Computed values

## Ba4AsI5 (C2/m)
hybrid DFT (HSE06) results
conventional cell volume: 999.9 Å³
number of formula units Z: 2

## Br9Rb3Sb2 (No. 164)
vdW-DF3-opt2 results
conventional cell volume: 495.6 Å³
number of formula units Z: 1
volume per atom: 35.40 Å³

## famatinite-type In0.25Ga0.75P
DFT (PBEsol) results
conventional cell volume (16 atoms): 341.0 Å³

## 2H-AlN
MS1 results
conventional cell volume (4 atoms): 41.80 Å³
volume per atom: 10.45 Å³